Simulation summary

tetragonal Cd$_4$BeS$_5$ [I-4] by r²SCAN shifted to the HSE06 gap => calculated optical absorption onset relative to E$_g$ 0.03 eV, optical absorption edge at 10 μm⁻¹ (direct transitions only) 3.73 eV, α$_{direct}$ at λ = 589 nm 0.00 per μm, limiting efficiency of a 0.5-micrometre-thick solar cell based on the direct absorption spectrum 10.0 %
trigonal Ta$_5$W [P-3m1], P = 8 GPa by HSE => lowest optical phonon frequency at Γ (imaginary shown as negative) 112.0 cm^-1
rhombohedral InTi$_4$Se$_8$ [R-3m] by r²SCAN+rVV10 => net spin moment 0.0 μB/atom
orthorhombic NiRhCu$_6$ [Amm2] by r²SCAN => 3d-projected local density of states at the Fermi level per eV per nickel atom 0.89, 4d-projected local density of states at the Fermi level per eV per rhodium atom 1.15, 3d-projected local density of states at the Fermi level per eV per copper atom 0.14
orthorhombic KAg$_3$Br$_6$ [Cmmm] by r²SCAN+rVV10 => volume-normalized absorption cross section of a small nanosphere in water (400–700 nm) 15 μm²/μm³, volume-normalized absorption cross section of a small nanosphere in water (700–1350 nm) 16 μm²/μm³
ilmenite-type MgGeO$_3$, T/K = 300 by r²SCAN => median MFP of heat-carrying phonons 68 nm, κ-weighted median phonon speed 4.5 km s⁻¹, κ-weighted median phonon relaxation time 13 ps
zinc-blende GaP(110) surface by r²SCAN => surface energy per unit area 0.9 J/m² [measured: surface energy = 1.9 J/m² (zinc-blende, (110) face)]
monoclinic SrSb$_3$ [C2/m] by r²SCAN+rVV10 => stiffness matrix element C$_{11}$ 58.3 GPa, stiffness matrix element C$_{12}$ 27.3 GPa, stiffness matrix element C$_{13}$ 22.1 GPa, stiffness matrix element C$_{22}$ 68.1 GPa, stiffness matrix element C$_{23}$ 7.0 GPa, stiffness matrix element C$_{33}$ 66.8 GPa